C8H24As6BiN2RbS12 (R-3) by r2SCAN+rVV10 shifted to the HSE06 gap -> refractive index at 589 nm (across c) 2.61, refractive index at 589 nm (along c) 2.24
C12H14CdN4O7S (Cc) by r2SCAN+rVV10 shifted to the HSE06 gap -> refractive index at 589 nm (at 14° from c) 1.68, refractive index at 589 nm (at 12° from a) 1.80, refractive index at 589 nm (along b) 1.88
MnCaOS (Cmc21) by r2SCAN shifted to the HSE06 gap -> refractive index at 589 nm (along a) 2.27, refractive index at 589 nm (along b) 2.16, refractive index at 589 nm (along c) 2.14
Fe2Cs8O7 (P21/c) by r2SCAN+U shifted to the HSE06 gap -> refractive index at 589 nm (at 45° from c) 1.92, refractive index at 589 nm (along b) 1.92, refractive index at 589 nm (at 16° from a) 1.96